Q: What does PBEsol give for TaNi₃ in Pm-3m (remark: without LO-TO splitting)?
A: The highest zone-center phonon is 243 cm⁻¹.